- L10 PdAu: PET-MAD-S 1.6 (machine-learned potential) volume of the unit cell 32.64 Å³, number of atoms in the cell 2
- orthorhombic NaMnF3 (Pnma): optB88-vdW conventional cell volume (20 atoms) 254.2 Å³
- Al (Fm-3m): EAM (force field) cell volume V 66.44 Å³, number of atoms in the cell 4, volume per atom 16.61 Å³
- trigonal BaFe2Si2O8 (P-3c1): PBE+U cell volume (Z = 2) 417.8 Å³, volume per atom 16.07 Å³